We ran MACE-MPA-0 (machine-learned potential) on Heusler MnPd2Ge and found that its volume of the unit cell (16 atoms) is 243.1 Å³.
When trigonal BiGe2InTe5 (#156) is calculated with DFT (LDA), the volume of the unit cell (Z = 1) is 252.2 Å³.
When BaPbO3 (Imma) is calculated with HSEsol, the volume of the unit cell (20 atoms) is 302.2 Å³ and the volume per atom is 15.11 Å³.
When orthorhombic Mg2ZnHgTe4 (#25) is calculated with DFT (PBEsol), the volume of the unit cell is 257.9 Å³ and the number of formula units Z is 1.
When YPt3P (I4mm) is calculated with hybrid DFT (HSE06), the volume of the unit cell is 171.9 Å³ and the number of formula units Z is 2.
When monoclinic LiBi2O5 (#15) is calculated with DFT (r2SCAN), the volume of the unit cell is 452.8 Å³ and the number of formula units Z is 4.
We ran DFT (r2SCAN) on monoclinic Ta3Te5 (#11) and found that its volume of the unit cell is 474.9 Å³, its number of atoms in the cell is 16 and its volume per atom is 29.68 Å³.
We ran AM05 on cubic CsAu (#221) and found that its volume of the unit cell is 73.46 Å³ and its number of formula units Z is 1.
We ran MS0 on tetragonal Ti4C3N (#123) and found that its volume of the unit cell (8 atoms) is 80.04 Å³.
When orthorhombic ZnSe2O5 (#60) is calculated with r²SCAN+rVV10, the volume of the unit cell is 422.1 Å³ and the number of atoms in the cell is 32.
When KHSO4 (P21/c) is calculated with r²SCAN+rVV10, the volume of the unit cell (Z = 4) is 365.1 Å³ and the volume per atom is 13.04 Å³.
We ran DFT (r2SCAN) on trigonal Ta3Mo2Os (#164) and found that its volume of the unit cell (Z = 1) is 98.16 Å³.
We ran DFT (PBEsol) on monoclinic Sc2InGaN4 (#11) and found that its volume of the unit cell is 177.5 Å³ and its number of formula units Z is 2.
When rhombohedral Pd2CuAl4 (#166) is calculated with SevenNet-0 (machine-learned potential), the volume of the unit cell (hexagonal axes) is 323.2 Å³ and the number of atoms in the cell is 21.
We ran DFT (LDA) on trigonal RhAg (#164) and found that its volume of the unit cell (Z = 2) is 58.57 Å³.
We ran DFT (r2SCAN) on cubic LuScOs2 (#225) and found that its volume of the unit cell is 278.1 Å³, its number of formula units Z is 4 and its volume per atom is 17.38 Å³.
When orthorhombic Y3MgN (#63) is calculated with r²SCAN+rVV10, the volume of the unit cell (Z = 4) is 470.2 Å³.
When trigonal KNaCu2Se2 (#164) is calculated with PET-OMAD-S+D3(BJ) (machine-learned potential), the volume of the unit cell is 119.7 Å³ and the number of atoms in the cell is 6.
When orthorhombic ScTiPt2 (#38) is calculated with DFT (PBEsol), the volume of the unit cell (8 atoms) is 133.9 Å³.
When orthorhombic SnSi7 (#35) is calculated with DFT (LDA), the volume of the unit cell is 362.9 Å³ and the number of formula units Z is 2.
We ran DFT (PBE) on LaCuOTe (P4/nmm) and found that its volume of the unit cell (8 atoms) is 165.5 Å³.
We ran PET-OMat-S (machine-learned potential) on monoclinic RbVI6 (#12) and found that its volume of the unit cell (Z = 2) is 711.8 Å³.
When Sr4ZnCdO6 (C2/m) is calculated with hybrid DFT (HSE06), the volume of the unit cell is 377.4 Å³ and the number of atoms in the cell is 24.
When XeC2O4F2 (C2/m) is calculated with DFT (LDA), the volume of the unit cell (Z = 2) is 266.6 Å³.